Simulation summary

r2SCAN run on ZnRhSnS4 [Imma] finished: modulus of rigidity (G) = 30.4 GPa, elastic modulus = 81.4 GPa, Poisson's coefficient ν = 0.34, crystal density = 5.03 g/cm³, modulus of hydrostatic compression = 84.2 GPa, elastic anisotropy index Aᵁ = 1.1
r2SCAN run on orthorhombic terbium iron oxide (TbFeO₃) [Pnma] finished: ⟨μ_spin(Fe)⟩ including induced moments = 4.73 μB
r2SCAN run on monoclinic lithium vanadium tungsten nitride (Li₂V₃WN₆) [C2/m] finished: saturation magnetization = 0.085 T, spin polarization at EF = -38 %
r2SCAN+U+rVV10 run on monoclinic indium vanadium iodide (InVI₄) [C2/m] finished: magnetic moment per atom = 0.38 μB/atom
r2SCAN run on monoclinic strontium calcium yttrium sulfide (SrCa₂YS₄) [P2/m], (10-1) slab, terminated by SrCaS₂ over CaYS₂ and, on the other side, terminated by CaYS₂ over SrCaS₂ finished: average surface energy = 0.56 J m-2, mean tensile surface stress τ (in-plane average) = 1.1 N/m
r2SCAN+rVV10 run on tetragonal InCuAt₄ [I-4] finished: heat of formation = -0.29 eV atom⁻¹
r2SCAN run on rhombohedral lanthanum palladium aluminum silicide (La₂PdAl₆Si₄) [R-3m] finished: ε′(633 nm) = 6.9, absorptive part ε2 of the complex permittivity for 633 nm light = 22
r2SCAN run on orthorhombic intermetallic Ir₆Zn₃ZrAl₂ [Immm], +1.5% biaxial strain in the (100) plane, other dimensions held finished: average distance from each atom to its closest neighbor = 2.629 angstrom, shortest Zr–X distance (X in the first shell) = 2.728 angstrom, largest Zr–ligand distance in the first coordination shell = 3.101 angstrom
HSE06 run on monoclinic MgBF₅ [C2/c], (010) slab, terminated by 2 F over B, from the bulk band edges finished: surface EA = 1.68 eV
r2SCAN+rVV10 run on monoclinic C₆H₄N₆O₈Pb₃ [C2/c] finished: E_hull = 9 meV/atom, atomization energy per atom = 5.15 eV atom⁻¹, crystal density = 5.08 g/cm³, heat of formation with spin-orbit effects included = -0.803 eV atom⁻¹
r2SCAN run on monoclinic yttrium copper magnesium oxide (YCuMgO₃) [P2₁/c] finished: magnetic moment per atom = 0.00 μB/atom
r2SCAN run on HfCo8 [I4/mmm] finished: crystal density = 10.22 g/cm³, ΔE vs. competing phases = 103 meV/atom, atomization energy per atom = 4.90 eV atom⁻¹, DOS(EF) = 0.73 per eV per atom